First-principles data

* SrRuSi3 (I4mm, #107): DFT-r2SCAN elastic constant (C11) 124 GPa, elastic constant (C12) 89.8 GPa, elastic constant (C13) 86.2 GPa, elastic constant (C33) 178 GPa, elastic constant (C44) 51.0 GPa, elastic constant (C66) 58.9 GPa
* Cu2Al (P-3m1, #164): DFT-r2SCAN resistivity times mean free path along worst axis 10.8 ×10⁻¹⁶ Ω m²